Simulation summary

CrSiTe$_3$ [R$\bar{3}$], temperature: 600 K by r²SCAN+rVV10 -> cubic-to-harmonic force ratio in percent at classical thermal displacements 24, 4ph percentage of the scattering rate of heat-carrying modes 10, percent of lattice heat conduction due to interband phonon tunneling 2
ZnSnSbAs [I2$_1$2$_1$2$_1$], temperature: 600 K by r²SCAN+rVV10 -> cubic-to-harmonic force ratio in percent at classical thermal displacements 26, 4ph percentage of the scattering rate of heat-carrying modes 22, percent of lattice heat conduction due to interband phonon tunneling 3
NASICON-type NaZr$_2$(AsO$_4$)$_3$, temperature: 300 K by DFT-r2SCAN -> cubic-to-harmonic force ratio in percent at classical thermal displacements 15
Ba2SiO2S2 [P21/m], at 300 K by DFT-r2SCAN -> cubic-to-harmonic force ratio in percent at classical thermal displacements 17, 4ph percentage of the scattering rate of heat-carrying modes 8, percent of lattice heat conduction due to interband phonon tunneling 6